compound; space group; method; remark; result
monoclinic PtPdTe2Se2; Pc, #7; SevenNet-0 (machine-learned potential); -; "cell volume V 271.0 Å³; number of atoms in the cell 12"
trigonal Hf4ZrS5Se5; P3m1, #156; HSE06+D3; -; "unit cell volume 363.8 Å³; number of formula units Z 1"
trigonal Li3NpAs2; P-3m1, #164; r²SCAN; -; unit cell volume (6 atoms) 108.8 Å³
WO3; P-421m; GGA-PBE; -; "unit cell volume 229.6 Å³; number of formula units Z 4"
tetragonal Y2Cu2Sn; P4/mbm, #127; r²SCAN; -; unit-cell volume (Z = 2) 209.7 Å³
ZnCd4SSeTe3; Cm; HSE; -; "cell volume 608.5 Å³; number of formula units Z 2"
cubic potassium hexafluoromanganate(IV) (K2MnF6); Fm-3m, #225; r2SCAN+U; -; "volume of the unit cell (Z = 4) 536.0 Å³; volume per atom 14.89 Å³"
hexagonal TaWInC; P-6m2, #187; HSE; -; conventional cell volume (8 atoms) 120.4 Å³
sphalerite-type cadmium selenide; -; PET-OMAD-S (machine-learned potential); -; "volume of the conventional unit cell (8 atoms) 225.2 Å³; volume per atom 28.15 Å³"
monoclinic Ba2HgB2S6; C2/m, #12; r²SCAN; -; unit cell volume (22 atoms) 526.9 Å³
tetragonal ditungsten boride (W2B); I4/mcm, #140; r2SCAN+rVV10; -; "unit-cell volume 146.3 Å³; number of formula units Z 4"
rhombohedral CsRhF6; R-3, #148; SevenNet-0 (machine-learned potential); -; "unit cell volume (hexagonal axes) 451.7 Å³; number of atoms in the cell 24"
monoclinic RbGdCl4; P2/c, #13; r2SCAN+rVV10; -; "unit cell volume 379.8 Å³; number of atoms in the cell 12"
tetragonal MnFe; P4/mmm, #123; GGA-PBEsol; doubtful; "cell volume 20.10 Å³; number of atoms in the cell 2"
orthorhombic CsCu2NbSe4; Ama2, #40; HSE; -; "unit cell volume 934.7 Å³; number of atoms in the cell 32"
cubic PdPtCuSb; F-43m, #216; r²SCAN; -; "unit cell volume 254.1 Å³; number of formula units Z 4"